DFT results

Within r²SCAN, Hf2Pt3Mn3 (Pmmm) is found to have a unit cell volume (Z = 1) of 125.9 Å³.
CdIn2HfO6 (P-6m2) was studied in LDA, where its unit cell volume equals 132.2 Å³ and its number of atoms in the cell equals 10.